First-principles data

| formula | symmetry | functional | isotropic shear modulus [GPa] | isotropic Young's modulus [GPa] | isotropic Poisson's ratio | elastic constant C11 [GPa] | elastic constant C12 [GPa] | elastic constant C13 [GPa] |
|---|---|---|---|---|---|---|---|---|
| PdCrO2 | R-3m | BEEF-vdW | 64.1 | 169 | 0.321 | 221 | 85.1 | 112 |